| Crystal | Space group | System | Functional | Result |
|---|---|---|---|---|
| Mg₂CrTaN₄ | No. 10 | uniaxial strain ε = -1.5% along [100] | HSE06 | longest distance from Mg to its first shell of neighbours 2.219 Å; mean transverse strain 0.263 % |
| CaV2O4 | C2221 | - | r2SCAN+U | mean phonon frequency (Ca) 244 cm-1; mean phonon frequency (V) 286 cm-1; mean phonon frequency (O) 439 cm-1 |
| La2RuGe3 | Fmmm | - | r²SCAN | mean interband ε2 from 800 to 2500 nm 27 |
| Ba₆Zn₂Ta₃WO₁₈(001) | No. 139 | - | r²SCAN | surface energy 1.05 J/m² |